r2SCAN+U run on BaSrBiFeO₆ in F-43m, #216 finished: net magnetic moment = 0.00 μB/atom
r²SCAN run on K2CuBr3 in Pnma, Se substituting for Br (site 1 of 3), 1 in 24 finished: calculated widest gap near the Fermi level = 2.279 eV, calculated gap between filled and empty levels = 0.000 eV
HSE run on non-crystalline Ge₀.₃₆Si₀.₀₉Se₀.₅₅ (remark: a learned potential made the glass) finished: calculated gap without tail states = 2.142 eV
BEEF-vdW run on cubic perovskite CsMgCl3 in Pm-3m finished: lowest optical phonon at the zone centre (negative if imaginary) = 73.46 cm⁻¹
r2SCAN+rVV10 with HSE06 band edges run on Nb₂CS₂/monolayer phosphorene contact (remark: this method failed a lab check: a barrier's change between two contacts, against spectra) finished: electron barrier = 1.30 eV, hole barrier = 0.214 eV
linear response in PBEsol run on BaPd₃Ge in Imma, #74 finished: electron-phonon coupling λ = 0.36
r²SCAN run on LiCa₄B₃N₆ in Im-3m, #229 finished: density = 2.65 g/cm³, energy above competing phases = -41 meV/atom, cohesive energy = 5.43 eV/atom; vs observed: density = 2.615 g/cm³ (cubic, X-ray density)
r²SCAN run on CuGaRhSe₄ in P4₁22, #91 finished: nearest neighbours (Cu–Se) = 2.39 Å, nearest neighbours (Rh–Se) = 2.48 Å, nearest neighbours (Ga–Se) = 2.55 Å